Computed values

Crystal; Space group; Functional; Remark; Net magnetic moment [μB per formula unit]
TiZrNbO6; #156; r2SCAN; another spin order may be lower; 1.00
NaCs2PS4; #5; r²SCAN+rVV10; -; 0.00
Al4Ni5CoFe2; #164; r2SCAN; -; 0.00
Ta2BaO6; #63; r2SCAN; -; 0.00
Zr4MgLu2O12; #1; r2SCAN; -; 0.00
Hg2MgK2S4; #72; r²SCAN+rVV10; -; 0.00
AlZn2Sc3B12; #191; r2SCAN; -; 0.00
AlLa2Te; #63; r²SCAN+rVV10; the magnetic order is undecided; 0.22
Al2Y5Sb2; #64; r²SCAN+rVV10; -; 0.88
TaWC2; P4/mmm; r2SCAN; -; 0.00
TiAgNa2F8; #65; r2SCAN; -; 0.00
BiLiF6; #2; HSE06+D3; -; 0.00
Sc3LaSe6; #11; r2SCAN; -; 0.00
Sm2MnFeO6; P21/c; r²SCAN+U; 4f moments left out; 0.00
NaRuO2F2; I-42m; r2SCAN; -; 0.00
CaCuP; P63/mmc; r²SCAN+rVV10; -; 0.00